Calculated properties

compound; symmetry; theory; remark; result; measured
Cs2MoSCl5; I4mm; r²SCAN+U+rVV10; -; "ΔE_hull 121 meV per atom; density ρ 3.61 g/cm3"; -
trigonal barium indium plutonium oxide Ba₃In₂PuO₉; #164; DFT (r2SCAN); -; "ΔE_hull 0.0 meV per atom; cohesive energy (E_coh) 5.30 eV/atom; density ρ 7.45 g/cm3; SOC-corrected formation energy -2.684 eV/atom"; -
triclinic C₁₇H₂₁NO; #2; r²SCAN+rVV10; -; "ΔE_hull 106 meV per atom; cohesive energy (E_coh) 4.83 eV/atom; density ρ 1.33 g/cm3"; -
Ho2Cu(SO4)2(TeO3)2; P-1; r²SCAN+U; 4f levels left out; "ΔE_hull 0.0 meV per atom; density ρ 5.61 g/cm3; net magnetisation without the 4f contribution 0.00 μB per formula unit; SOC-corrected formation energy -2.093 eV/atom"; -
Tl3La2DySe6; C2/m; r²SCAN+rVV10; 4f levels left out; "ΔE_hull 5 meV per atom; density ρ 6.91 g/cm3; SOC-corrected formation energy -1.595 eV/atom"; -
triclinic ZnBa₂B₆O₁₂; #2; DFT (r2SCAN); -; "ΔE_hull 11 meV per atom; cohesive energy (E_coh) 6.37 eV/atom; density ρ 3.82 g/cm3"; -
SrCrP2O7; P21/c; r²SCAN+U; -; "ΔE_hull 0.0 meV per atom; density ρ 3.68 g/cm3"; -
monoclinic ordered Ba₁.₅Sr₀.₅PaN₃; #12; DFT (r2SCAN); -; "ΔE_hull 13 meV per atom; cohesive energy (E_coh) 5.45 eV/atom; density ρ 7.63 g/cm3; SOC-corrected formation energy -1.346 eV/atom"; -
RTP (RbTiO₅P); -; DFT (r2SCAN); -; "ΔE_hull 0.0 meV per atom; cohesive energy (E_coh) 5.72 eV/atom; density ρ 3.63 g/cm3"; density 3.6 g/cm³ (orthorhombic, single crystal)
monoclinic GaAgP₂S₆; #5; r²SCAN+rVV10; -; "ΔE_hull 18 meV per atom; cohesive energy (E_coh) 3.57 eV/atom; density ρ 3.49 g/cm3"; -
tetragonal Sn₂Rb₃I₅Cl₂; #139; r²SCAN+rVV10; -; "ΔE_hull 98 meV per atom; cohesive energy (E_coh) 2.85 eV/atom; density ρ 3.67 g/cm3; SOC-corrected formation energy -1.228 eV/atom"; -
double perovskite ReBa₂LiO₆; -; DFT (r2SCAN); -; "ΔE_hull 0.0 meV per atom; cohesive energy (E_coh) 5.62 eV/atom; density ρ 6.99 g/cm3; SOC-corrected formation energy -2.585 eV/atom"; -